BaCeN2 in P63/mmc was studied in a photodiode's simulation (drift-diffusion, with HSE06's gap and carriers and r²SCAN's spectrum) (remark: for evenly absorbed light, since the calculation absorbs none), where its photodiode f_3dB equals 3.87 GHz and its saturation current density J_sat equals 2636.1 A/cm².